Simulation summary

r2SCAN+rVV10 run on Bi3SbTe6 [R-3m] finished: electric field gradient Vzz at Bi = 3.94 ×10²¹ V/m², asymmetry parameter η of the Bi EFG tensor = 0.05, Bi quadrupolar coupling constant CQ (absolute value) = 40.2 MHz, highest Bi NQR frequency = 6.70 MHz, electric field gradient Vzz at Sb = -0.51 ×10²¹ V/m², asymmetry parameter η of the Sb EFG tensor = 0.00
r2SCAN+U run on Mn3SiS2F6 [C2] finished: electric field gradient Vzz at Si = 0.54 ×10²¹ V/m², asymmetry parameter η of the Si EFG tensor = 0.50, electric field gradient Vzz at S = 3.11 ×10²¹ V/m², asymmetry parameter η of the S EFG tensor = 0.66, S quadrupolar coupling constant CQ (absolute value) = 5.22 MHz, highest S NQR frequency = 2.79 MHz
DFT (r2SCAN) run on Ga3Zn4AuSr2 [P-4m2] finished: electric field gradient Vzz at Sr = 1.35 ×10²¹ V/m², asymmetry parameter η of the Sr EFG tensor = 0.07, Sr quadrupolar coupling constant CQ (absolute value) = 9.96 MHz, highest Sr NQR frequency = 1.66 MHz
DFT (r2SCAN) run on AgRh2Ca8 [Cm] finished: electric field gradient Vzz at Rh = -4.65 ×10²¹ V/m², asymmetry parameter η of the Rh EFG tensor = 0.14, electric field gradient Vzz at Ag = -5.70 ×10²¹ V/m², asymmetry parameter η of the Ag EFG tensor = 0.77
DFT (r2SCAN) run on Sb3O4Cl [P2/c] finished: electric field gradient Vzz at Cl = -3.76 ×10²¹ V/m², asymmetry parameter η of the Cl EFG tensor = 0.28, Cl quadrupolar coupling constant CQ (absolute value) = 7.42 MHz, highest Cl NQR frequency = 3.76 MHz
r2SCAN+rVV10 run on C10H10Cl2N2 [C2/c] finished: electric field gradient Vzz at Cl = 0.88 ×10²¹ V/m², asymmetry parameter η of the Cl EFG tensor = 0.86, Cl quadrupolar coupling constant CQ (absolute value) = 1.73 MHz, highest Cl NQR frequency = 0.967 MHz
DFT (r2SCAN) run on Mg4SiS6 [Cc] finished: electric field gradient Vzz at Si = 0.79 ×10²¹ V/m², asymmetry parameter η of the Si EFG tensor = 0.81
DFT (r2SCAN) run on RuSc3Y3Te2 [P-62m] finished: electric field gradient Vzz at Y = -6.20 ×10²¹ V/m², asymmetry parameter η of the Y EFG tensor = 0.70, electric field gradient Vzz at Sc = -2.34 ×10²¹ V/m², asymmetry parameter η of the Sc EFG tensor = 0.61, Sc quadrupolar coupling constant CQ (absolute value) = 12.4 MHz, highest Sc NQR frequency = 2.56 MHz
r2SCAN+rVV10 run on InCuTeS [I212121] finished: electric field gradient Vzz at Cu = -2.20 ×10²¹ V/m², asymmetry parameter η of the Cu EFG tensor = 0.65, Cu quadrupolar coupling constant CQ (absolute value) = 11.7 MHz, highest Cu NQR frequency = 6.25 MHz, electric field gradient Vzz at In = -3.59 ×10²¹ V/m², asymmetry parameter η of the In EFG tensor = 0.17
r2SCAN+rVV10 run on PuKH2Br8 [P-1] finished: electric field gradient Vzz at K = -1.19 ×10²¹ V/m², asymmetry parameter η of the K EFG tensor = 0.51, K quadrupolar coupling constant CQ (absolute value) = 1.73 MHz, highest K NQR frequency = 0.903 MHz, electric field gradient Vzz at H = 1.63 ×10²¹ V/m², asymmetry parameter η of the H EFG tensor = 0.01
r2SCAN+rVV10 run on Pd2CoRb2S4 [Fmmm] finished: electric field gradient Vzz at Rb = -3.06 ×10²¹ V/m², asymmetry parameter η of the Rb EFG tensor = 0.33, Rb quadrupolar coupling constant CQ (absolute value) = 9.88 MHz, highest Rb NQR frequency = 5.03 MHz, electric field gradient Vzz at Co = -12.6 ×10²¹ V/m², asymmetry parameter η of the Co EFG tensor = 0.55
DFT (r2SCAN) run on Bi4Pt2Rh [C2/m] finished: electric field gradient Vzz at Rh = -1.78 ×10²¹ V/m²
r2SCAN+rVV10 run on Ba2InN [Cmcm] finished: electric field gradient Vzz at In = 10.9 ×10²¹ V/m², asymmetry parameter η of the In EFG tensor = 0.40, In quadrupolar coupling constant CQ (absolute value) = 204 MHz, highest In NQR frequency = 33.5 MHz, electric field gradient Vzz at N = 0.44 ×10²¹ V/m², asymmetry parameter η of the N EFG tensor = 0.87
DFT (r2SCAN) run on Sr2Zn3Si [Fmmm] finished: electric field gradient Vzz at Si = -0.40 ×10²¹ V/m², asymmetry parameter η of the Si EFG tensor = 0.12
r2SCAN+U run on Fe4BaSb2O12 [I4/m] finished: electric field gradient Vzz at Ba = 13.1 ×10²¹ V/m², asymmetry parameter η of the Ba EFG tensor = 0.00, Ba quadrupolar coupling constant CQ (absolute value) = 74.8 MHz, highest Ba NQR frequency = 37.4 MHz, electric field gradient Vzz at Fe = 2.85 ×10²¹ V/m², asymmetry parameter η of the Fe EFG tensor = 0.54
r2SCAN+rVV10 run on CsPCl6 [R-3m] finished: electric field gradient Vzz at Cs = 2.99 ×10²¹ V/m², asymmetry parameter η of the Cs EFG tensor = 0.00, Cs quadrupolar coupling constant CQ (absolute value) = 0.248 MHz, highest Cs NQR frequency = 0.053 MHz, electric field gradient Vzz at P = -0.02 ×10²¹ V/m², asymmetry parameter η of the P EFG tensor = 0.00
DFT (r2SCAN) run on Ac2Be2SiO7 [P-421m] finished: electric field gradient Vzz at Be = -0.58 ×10²¹ V/m², asymmetry parameter η of the Be EFG tensor = 0.48, Be quadrupolar coupling constant CQ (absolute value) = 0.738 MHz, highest Be NQR frequency = 0.383 MHz, electric field gradient Vzz at Ac = -37.1 ×10²¹ V/m², asymmetry parameter η of the Ac EFG tensor = 0.41
r2SCAN+rVV10 run on SnPb4PoS4 [R3m] finished: electric field gradient Vzz at Sn = -0.88 ×10²¹ V/m², asymmetry parameter η of the Sn EFG tensor = 0.00, electric field gradient Vzz at Po = 32.2 ×10²¹ V/m², asymmetry parameter η of the Po EFG tensor = 0.00
DFT (r2SCAN) run on CaBe2As2 [P-3m1] finished: electric field gradient Vzz at Ca = -0.71 ×10²¹ V/m², asymmetry parameter η of the Ca EFG tensor = 0.00, Ca quadrupolar coupling constant CQ (absolute value) = 0.701 MHz, highest Ca NQR frequency = 0.150 MHz, electric field gradient Vzz at Be = 0.047 ×10²¹ V/m², asymmetry parameter η of the Be EFG tensor = 0.00
r2SCAN+rVV10 run on IrSbXeF12 [Cc] finished: electric field gradient Vzz at Sb = 15.2 ×10²¹ V/m², asymmetry parameter η of the Sb EFG tensor = 0.08, Sb quadrupolar coupling constant CQ (absolute value) = 200 MHz, highest Sb NQR frequency = 60.0 MHz, electric field gradient Vzz at Xe = 253 ×10²¹ V/m², asymmetry parameter η of the Xe EFG tensor = 0.01
DFT (r2SCAN) run on SnPt2Y [P21/m] finished: electric field gradient Vzz at Y = 0.73 ×10²¹ V/m², asymmetry parameter η of the Y EFG tensor = 0.61, electric field gradient Vzz at Sn = -5.83 ×10²¹ V/m², asymmetry parameter η of the Sn EFG tensor = 0.76
DFT (r2SCAN) run on ordered Zr3In0.75Al0.25 [P4/mmm] finished: electric field gradient Vzz at Al = -0.29 ×10²¹ V/m², asymmetry parameter η of the Al EFG tensor = 0.00, Al quadrupolar coupling constant CQ (absolute value) = 1.02 MHz, highest Al NQR frequency = 0.305 MHz
DFT (r2SCAN) run on Ga5Ru3La2 [Ibam] finished: electric field gradient Vzz at La = 8.26 ×10²¹ V/m², asymmetry parameter η of the La EFG tensor = 0.24, La quadrupolar coupling constant CQ (absolute value) = 41.1 MHz, highest La NQR frequency = 8.76 MHz
DFT (r2SCAN) run on double perovskite TmBa2SbO6 finished: electric field gradient Vzz at Ba = 0.00 ×10²¹ V/m², electric field gradient Vzz at Tm = 0.00 ×10²¹ V/m², electric field gradient Vzz at Sb = 0.00 ×10²¹ V/m², electric field gradient Vzz at O = 6.81 ×10²¹ V/m², asymmetry parameter η of the O EFG tensor = 0.00, O quadrupolar coupling constant CQ (absolute value) = 4.21 MHz